Calculated properties

DFT (PBEsol) predicts that orthorhombic ordered Zn0.2Cd0.8S0.2Se0.8 (Imm2) has a cell volume V of 523.3 Å³, a number of atoms in the cell of 20 and a volume per atom of 26.17 Å³.
MACE-MPA-0 (machine-learned potential) predicts that monoclinic AlAcLi2Se3S (Cm) has a cell volume V of 376.1 Å³ and a number of atoms in the cell of 16.